[TM] graphite (C) in P6₃/mmc, hexagonal, started as P63/mmc (remark: doubtful: it includes the strain energy of another functional's geometry): energy relative to the diamond cubic phase = -39.32 meV atom⁻¹